{"compound": "Zr2MnIr", "space_group": "P4/mmm", "method": "r²SCAN", "Bader volume averaged over Zr sites [Å3]": 14.9, "Bader volume averaged over Mn sites [Å3]": 19.2, "Bader volume averaged over Ir sites [Å3]": 23.7}
{"compound": "InSiS3", "space_group": "No. 162", "system": "hole carriers", "method": "HSE06 with spin–orbit coupling", "S (600 K, doping 1e+18 cm⁻³) [μV K⁻¹]": 700, "S (600 K, doping 1e+19 cm⁻³) [μV K⁻¹]": 502, "S (600 K, doping 1e+20 cm⁻³) [μV K⁻¹]": 304, "S (600 K, doping 1e+21 cm⁻³) [μV K⁻¹]": 116}
{"compound": "La-Co-Ga compound LaCoGa2", "space_group": "No. 63", "method": "PET-OMat-S (machine-learned potential)", "minimum optical phonon frequency ω_min at the Γ point (imaginary modes negative) [cm-1]": 50.94}
{"compound": "KSi2O3N", "space_group": "No. 182", "method": "r²SCAN", "formation energy relative to the convex hull [meV atom⁻¹]": 14, "cohesive energy per atom [eV per atom]": 5.76, "crystal density [g/cm^3]": 2.71}
{"compound": "xenotime TbPO4", "method": "HSE", "G_iso [GPa]": 63.5, "orientation-averaged Young's modulus [GPa]": 166, "Poisson's ratio (polycrystalline average)": 0.311, "C11 [GPa]": 268, "C12 [GPa]": 28.7, "C13 [GPa]": 98.4}
{"compound": "PdPt2Cu5", "space_group": "I4/mmm", "method": "r²SCAN", "unscreened plasma energy of the conduction electrons [eV]": 5.66, "smallest principal Drude plasma energy ħω_p [eV]": 5.60, "LSPR quality factor −ε′/ε″ (λ = 633 nm)": 0.61, "opaque-surface solar absorptance α_sol [%]": 33, "fraction of daylight transmitted by a 10-nm-thick film [%]": 26, "width of the energy range where the principal components of Re ε differ in sign [eV]": 0.00}
{"compound": "tungsten aluminum oxide (WAlO4)", "space_group": "No. 12", "method": "MGGAC", "median optical transition energy [eV]": 6.199}
{"compound": "Zr3FeB7", "space_group": "Cmcm", "method": "r²SCAN", "plasma frequency [eV]": 2.28, "rms electron group velocity at EF [×10⁵ m/s]": 2.63, "product of resistivity and mean free path [×10⁻¹⁶ Ω m²]": 27.6, "lowest plasma frequency ωp [eV]": 2.10, "maximum plasma frequency [eV]": 2.60, "resistivity scaling figure of merit ρλ for the best axis [×10⁻¹⁶ Ω m²]": 22.5}